Calculated properties

| Crystal | Symmetry | Method | Result |
|---|---|---|---|
| Ag1 Mn1 Na1 Te3 | P21/m, No. 11 | r2SCAN+rVV10 | cell volume 313.0 Å³; number of formula units Z 2 |
| Ca2 Li1 Pu1 Te4 | P2/m, No. 10 | r2SCAN+rVV10 | cell volume 248.0 Å³; number of atoms in the cell 8 |
| Ag3 Au4 Sn1 | I4/mmm, No. 139 | DFT (r2SCAN) | cell volume (16 atoms) 290.2 Å³; volume per atom 18.14 Å³ |
| Ba1 In2 Se6 Zr1 | Pnma, No. 62 | DFT (r2SCAN) | cell volume 2215 Å³; number of atoms in the cell 80 |
| rock-salt BaSe | Fm-3m, No. 225 | BLYP | cell volume (8 atoms) 311.0 Å³ |
| Be5(P2O7)F6 | C2 | DFT (PBE) | cell volume (Z = 2) 1132 Å³; volume per atom 28.31 Å³ |
| Ir4Cu2B3 | Amm2 | DFT (r2SCAN) | cell volume (18 atoms) 202.5 Å³ |
| Ba2 Bi2 Sn1 | Cmc21, No. 36 | hybrid DFT (HSE06) | cell volume 807.6 Å³; number of formula units Z 4 |
| Ba1 Mg1 O2 | P4/nmm, No. 129 | DFT (PBEsol) | cell volume 118.8 Å³; number of atoms in the cell 8 |
| Ag2 Al1 F6 Li1 | Fm-3m, No. 225 | PET-MAD-S 1.6 (machine-learned potential) | cell volume (Z = 4) 440.1 Å³; volume per atom 11.00 Å³ |
| As4 Hg2 Si1 Sn1 | I-4, No. 82 | r2SCAN+rVV10 | cell volume 414.0 Å³; number of formula units Z 2 |
| TaWN2 | P-6 | SevenNet-0 (machine-learned potential) | cell volume (Z = 3) 132.5 Å³ |